Simulation summary

| compound | space group | functional | result |
|---|---|---|---|
| CsKCd2F6 | P4/mmm | r2SCAN | E_above_hull 12 meV per atom; cohesion energy 3.60 eV atom⁻¹; ρ 4.89 g/cm^3 |
| CdTe (100) covered by TaP (001) | - | r2SCAN+rVV10 | shortest interfacial contact distance 2.86 Å |